Calculated properties

We ran rigid-ion Morse (force field) on calcium monoaluminate (CaAl2O4) [#11] and found that its unit cell volume is 143.5 Å³, its number of formula units Z is 2 and its volume per atom is 10.25 Å³.